{"formula": "zinc-blende GaSb", "sg": "F-43m", "xc": "r2SCAN+rVV10", "unit cell volume (8 atoms) [Å³]": 227.8}
{"formula": "trigonal SnZrSSe3", "sg": "P3m1", "xc": "rVV10", "unit cell volume (Z = 1) [Å³]": 153.9}
{"formula": "monoclinic In3As2Sb", "sg": "Cm", "xc": "GGA-PBE", "unit-cell volume [Å³]": 765.1, "number of atoms in the cell": 24}
{"formula": "trigonal Rb2PtC2", "sg": "P-3m1", "xc": "GGA-PBEsol", "volume of the unit cell [Å³]": 128.3, "number of formula units Z": 1, "volume per atom [Å³]": 25.65}
{"formula": "cubic LaNiBi", "sg": "F-43m", "xc": "r²SCAN", "cell volume [Å³]": 301.3, "number of atoms in the cell": 12}
{"formula": "SnSi5N8", "sg": "I-4", "xc": "GFN1-xTB (tight binding)", "volume of the conventional unit cell [Å³]": 305.6, "number of formula units Z": 2}
{"formula": "orthorhombic TaWC2", "sg": "Imma", "xc": "GGA-PBE", "unit cell volume (32 atoms) [Å³]": 347.5}
{"formula": "trigonal NbSiC2", "sg": "P3m1", "xc": "PET-MAD-S 1.6 (machine-learned potential)", "unit cell volume (8 atoms) [Å³]": 98.20}
{"formula": "δ-WN", "xc": "AM05", "unit cell volume [Å³]": 20.18, "number of formula units Z": 1}
{"formula": "Cu4Au5Al", "sg": "P4/mmm", "xc": "r²SCAN", "volume of the conventional unit cell (10 atoms) [Å³]": 147.7}
{"formula": "half-Heusler LiZnAs", "sg": "F-43m", "xc": "r²SCAN", "unit cell volume [Å³]": 206.4, "number of formula units Z": 4}
{"formula": "Ba2RuRhGe2", "sg": "P-4m2", "xc": "r²SCAN", "remark": "doubtful: it relaxed to a cell whose proportions differ from the given one's by over 8%", "unit cell volume [Å³]": 176.0, "number of formula units Z": 1}